Formula, Space group, System, Functional, SCPH phonon free energy at 600 K using a machine learning interatomic potential [meV atom⁻¹], Vibrational entropy at 600 K by SCPH in a learned potential [J/(mol K)], "Dynamical stabilization temperature (SCPH, machine-learned potential) [K]"
NaCd₂SbTe, P3m1, temperature: 600, "PET-MAD, anharmonic (SCPH), on a structure that the potential relaxed and DFT didn't", -250.0, 324.0, 0.0